Q: What does r2SCAN give for ZnAl6 (Cmcm)?
A: The volume of the unit cell is 460.3 Å³ and the number of atoms in the cell is 28.

Q: What does LDA give for HfCuIn (P63mc)?
A: The volume of the unit cell (6 atoms) is 105.1 Å³.